First-principles data

[r2SCAN] AuInS2 (space group P63/mmc, #194): energy above the convex hull = 0.0 meV atom⁻¹, energy of cohesion = 3.47 eV per atom, crystallographic density D_x = 6.55 g cm⁻³, SOC-corrected formation energy = -0.521 eV per atom
[r²SCAN+rVV10] C14H10Co2O10 (space group P-1, #2): energy above the convex hull = 298 meV atom⁻¹, energy of cohesion = 5.19 eV per atom, crystallographic density D_x = 1.81 g cm⁻³
[r²SCAN+rVV10] NaLiPbBr4 (space group Imma): energy above the convex hull = 33 meV atom⁻¹, energy of cohesion = 3.11 eV per atom, crystallographic density D_x = 4.41 g cm⁻³, SOC-corrected formation energy = -1.387 eV per atom
[r²SCAN+rVV10] Rb2HfBr4Cl2 (space group C2/m): energy above the convex hull = 1 meV atom⁻¹, energy of cohesion = 3.91 eV per atom, crystallographic density D_x = 4.36 g cm⁻³, SOC-corrected formation energy = -2.025 eV per atom
[r²SCAN+U] BiMoO4 (space group Pnc2, #30): energy above the convex hull = 75 meV atom⁻¹, crystallographic density D_x = 7.78 g cm⁻³, SOC-corrected formation energy = -1.639 eV per atom
[r²SCAN+rVV10] AgMn2InSe4 (space group I-42m, #121): energy above the convex hull = 13 meV atom⁻¹, energy of cohesion = 3.64 eV per atom, crystallographic density D_x = 5.18 g cm⁻³
[r2SCAN] CdRhIO6 (space group P-31c, #163): energy above the convex hull = 6 meV atom⁻¹, energy of cohesion = 3.53 eV per atom, crystallographic density D_x = 6.52 g cm⁻³, SOC-corrected formation energy = -0.760 eV per atom
[r²SCAN+U] ferric arsenate (space group I-4, #82): energy above the convex hull = 46 meV atom⁻¹, crystallographic density D_x = 3.03 g cm⁻³; vs measured: FeAsO4 (monoclinic, P21/c): density = 4.32 g/cm³ (single crystal, specific gravity)